Calculated properties

SevenNet-0+D3(BJ) (machine-learned potential) predicts that TeI4 (I41/amd) has a volume of the conventional unit cell (80 atoms) of 3282 Å³. DFT (r2SCAN) predicts that α-PbO2-type SnO2 has a cell volume V (12 atoms) of 142.4 Å³. MACE-MPA-0 (machine-learned potential) predicts that iridium cobalt silicide (IrCoSi2) (P2_1) has a conventional cell volume of 96.91 Å³ and a number of atoms in the cell of 8. DFT (r2SCAN) predicts that LaSiP3 (P21) has a unit cell volume (20 atoms) of 443.2 Å³. DFT (r2SCAN) gives MoSi2-type PdZr2 a unit cell volume (Z = 2) of 120.2 Å³ and a volume per atom of 20.03 Å³. DFT (r2SCAN) gives NaLaS2 (R-3m) a unit cell volume (hexagonal axes) of 306.7 Å³ and a number of atoms in the cell of 12. DFT (r2SCAN) gives zirconium nickel boride (ZrNiB4) (Cmmm) a unit cell volume of 212.6 Å³ and a number of atoms in the cell of 24. PET-MAD-S 1.6 (machine-learned potential) gives zirconium tantalum silicide (ZrTaSi) (P4/nmm) a unit cell volume of 109.0 Å³ and a number of atoms in the cell of 6. r2SCAN+rVV10 predicts that the Pt-Ag compound Pt2Ag7 (P-3m1) has a unit cell volume (9 atoms) of 146.9 Å³ and a volume per atom of 16.32 Å³. MACE-MPA-0 (machine-learned potential) gives Ir7Ge3Si (P-6m2) a conventional cell volume (Z = 1) of 168.4 Å³. PET-OMAD-S (machine-learned potential) predicts that NbLi2SbSe6 (R-3) has a volume of the unit cell (hexagonal axes) of 648.2 Å³ and a number of formula units Z of 3. DFT-LDA gives the Na-Sr-Cd-Bi compound NaSrCdBi (F-43m) a unit cell volume of 454.5 Å³ and a number of formula units Z of 4.